Simulation summary

Within DFT (PBE), Eu$_{3}$PBi (P$\bar{6}$m2) is found to have a conventional cell volume (5 atoms) of 198.0 Å³.
Within DFT (r2SCAN), HfZr2N3 (P-3m1) is found to have a conventional cell volume of 142.6 Å³, a number of atoms in the cell of 12 and a volume per atom of 11.88 Å³.
Within PET-MAD-S 1.6 (machine-learned potential), GeBi$_{2}$Se$_{2}$Te$_{2}$ (I$\bar{4}$m2) is found to have a conventional cell volume of 438.3 Å³ and a number of formula units Z of 2.
Within DFT (r2SCAN), LiAgAl2Se4 (I-42m) is found to have a conventional cell volume of 379.4 Å³ and a number of atoms in the cell of 16.
Within DFT (PBEsol), InHf$_{2}$C MAX phase (P6$_{3}$/mmc) is found to have a conventional cell volume (Z = 2) of 137.8 Å³.
Al$_{3}$ScC$_{3}$ (P6$_{3}$/mmc) was studied in DFT (r2SCAN), where its conventional cell volume (14 atoms) equals 162.1 Å³.
Within DFT (r2SCAN), BaRu2O5Cl2 (C2) is found to have a conventional cell volume of 348.8 Å³, a number of atoms in the cell of 20 and a volume per atom of 17.44 Å³.
Within DFT (PBE), ZrSiO4 (P21) is found to have a conventional cell volume of 123.2 Å³ and a number of atoms in the cell of 12.
FrK2Ag3Sb2 (R-3m) was studied in PET-MAD-S 1.6 (machine-learned potential), where its conventional cell volume (hexagonal axes, 24 atoms) equals 810.1 Å³ and its volume per atom equals 33.75 Å³.
Within DFT (r2SCAN), LiPtF6 (R-3) is found to have a conventional cell volume (hexagonal axes, 24 atoms) of 294.4 Å³.
Ni$_{4}$CoSc$_{5}$ (P4/mmm) was studied in DFT (PBEsol), where its conventional cell volume (10 atoms) equals 150.9 Å³ and its volume per atom equals 15.09 Å³.
Within DFT (PBEsol), InBa$_{2}$ (I4/mcm) is found to have a conventional cell volume of 547.1 Å³ and a number of atoms in the cell of 12.
Within DFT (r2SCAN), GeO2 (Ama2) is found to have a conventional cell volume (24 atoms) of 392.3 Å³.
CaCuSn2 (P21/m) was studied in DFT (r2SCAN), where its conventional cell volume (Z = 2) equals 191.4 Å³ and its volume per atom equals 23.92 Å³.
Bi$_{2}$U (P4/nmm) was studied in rVV10 (remark: not the ground state), where its conventional cell volume equals 188.1 Å³, its number of atoms in the cell equals 6 and its volume per atom equals 31.35 Å³.
TiSHCl (R3m) was studied in rVV10, where its conventional cell volume (hexagonal axes) equals 180.3 Å³ and its number of atoms in the cell equals 12.